Simulation summary

We ran r²SCAN on SiO2/Si(110):Se_Si, interface site, abrupt model (1.59×10¹⁴ cm⁻²) (remark: another sort of site lies lower; energies inside the oxide are probably several eV too high; an idealized interface; this method failed its lab check) and found that its total energy with the impurity replacing Si in the interior of Si minus that with it at the main interface site is 1.19 eV, its relative energy when substituting for Si in the 5th Si atomic layer (main interface site = 0) is 1.24 eV, its site energy when replacing a host atom in the third silicon atomic layer, with the main interface site taken as zero is 1.11 eV, its relative energy (Si site in the 2nd Si atomic layer vs. main interface site) is 1.08 eV, its total energy with the impurity replacing Si in the first atomic layer of Si minus that with it at the main interface site is 0.00 eV and its substitutional site energy on the O site at the interface, relative to the main interface site is -1.39 eV.
When Si→Bi substitution at the PtSi(110)/Si(111) junction interface (1.3×10¹⁴ cm⁻²) is calculated with r²SCAN (remark: an idealized interface; this method failed its lab check), the total energy with the impurity replacing Si in the interior of Si minus that with it at the main interface site is 1.46 eV, the energy at the substitutional site in the sixth Si atomic layer relative to the main interface site is 1.36 eV, the site energy when replacing a host atom in the third silicon atomic layer, with the main interface site taken as zero is 1.08 eV, the total energy with the impurity replacing Si in the first atomic layer of Si minus that with it at the main interface site is 0.65 eV, the energy difference ΔE for Si-site substitution in the first PtSi atomic layer, measured from the main interface site is 0.00 eV and the E_rel (Si site, PtSi interior, main interface site = 0) is 2.07 eV.